Calculations on CaMnO2 (R-3m) with PET-OMat-S (machine-learned potential) (remark: not the ground state) yield a unit cell volume (hexagonal axes) of 152.1 Å³, a number of atoms in the cell of 12 and a volume per atom of 12.68 Å³.
With DFT (r2SCAN), we obtain for Hf3Co4Si4 (Immm) a unit cell volume of 301.6 Å³, a number of formula units Z of 2 and a volume per atom of 13.71 Å³.
Calculations on V4Pt (R-3m) with DFT-PBEsol yield a unit cell volume (hexagonal axes, 15 atoms) of 198.2 Å³.
Calculations on Y2Rh2Sb (Immm) with r2SCAN+SOC yield a unit cell volume of 211.0 Å³ and a number of formula units Z of 2.